First-principles data

Calculations on triclinic ordered Sb2Se2.625S0.375 (P-1) with r2SCAN+rVV10 and r2SCAN yield an electron Frohlich coupling of 1.11, an electron polaron binding of 20 meV, an electron polaron mass of 0.49 m_e, a hole Frohlich coupling of 1.57, a hole polaron binding of 29 meV and a hole polaron mass of 1.4 m_e.